Computed values

[DFT (r2SCAN)] InVO₄ (Pnc2): rms displacement at 298 K (O, a) = 0.080 Å, rms displacement at 298 K (O, b) = 0.088 Å, rms displacement at 298 K (O, c) = 0.090 Å
[DFT (r2SCAN)] AgCu₂AsS₄ (I4̄2m): rms displacement at 298 K (S, c) = 0.114 Å, rms displacement at 298 K (S, perpendicular to c) = 0.105 Å
[DFT (r2SCAN)] Sr₂BN₂Cl (Pnma): rms displacement at 298 K (Sr, a) = 0.101 Å, rms displacement at 298 K (Sr, b) = 0.095 Å, rms displacement at 298 K (Sr, c) = 0.115 Å, rms displacement at 298 K (B, a) = 0.098 Å, rms displacement at 298 K (B, b) = 0.102 Å, rms displacement at 298 K (B, c) = 0.098 Å
[DFT (r2SCAN)] BaZr4(PO4)6 (R-3): rms displacement at 298 K (Ba, c) = 0.068 Å, rms displacement at 298 K (Ba, perpendicular to c) = 0.214 Å, rms displacement at 298 K (Zr, c) = 0.064 Å, rms displacement at 298 K (Zr, perpendicular to c) = 0.073 Å, rms displacement at 298 K (P, c) = 0.076 Å, rms displacement at 298 K (P, perpendicular to c) = 0.075 Å